DFT results

Q: What does r²SCAN+rVV10 give for LiZr2(AsO4)3 (R-3c)?
A: The magnetic moment is 0.00 μB per formula unit.

Task: estimate the r²SCAN+U result for Pd2NiF6 (P-31m, no. 162).
Answer: magnetic moment 2.00 μB per formula unit

Task: estimate the r²SCAN+rVV10 result for Sc6Cs2S9 (P-31m, no. 162).
Answer: magnetic moment 0.00 μB per formula unit

Q: What does r²SCAN+rVV10 give for Be13K (Fm-3c, no. 226)?
A: The magnetic moment is 0.00 μB per formula unit.

Q: What does DFT-r2SCAN give for Fe2MoV3 (P4/mmm, no. 123)?
A: The magnetic moment is 1.55 μB per formula unit.

Task: estimate the PBEsol+SOC result for AuUAs2 (P4/nmm, no. 129) (remark: doubtful; another spin order may be lower).
Answer: magnetic moment 1.46 μB per formula unit

Q: What does r²SCAN+U give for MnPoO3 (Ibca)?
A: The magnetic moment is 0.00 μB per formula unit.

Q: What does DFT-r2SCAN give for Rb2ScInO4 (P-3m1)?
A: The magnetic moment is 0.00 μB per formula unit.

Task: estimate the DFT-r2SCAN result for CaCN2 (R-3m).
Answer: magnetic moment 0.00 μB per formula unit

Q: What does DFT-PBEsol give for BiPbTl2 (P4mm, no. 99)?
A: The magnetic moment is 0.00 μB per formula unit.

Task: estimate the DFT-HSE06 result for V4Mg2O9 (C2/c, no. 15).
Answer: magnetic moment 6.0 μB per formula unit

Q: What does DFT-r2SCAN give for NiCo2Ca4C5 (C2/m, no. 12)?
A: The magnetic moment is 0.00 μB per formula unit.